DFT results

* Mg₇CuO₈ in #123: MACE-MPA-0 (machine-learned potential) incompressibility 156 GPa